MoCu [Pm-3m] by GGA-PBEsol -> unit cell volume 26.85 Å³, number of atoms in the cell 2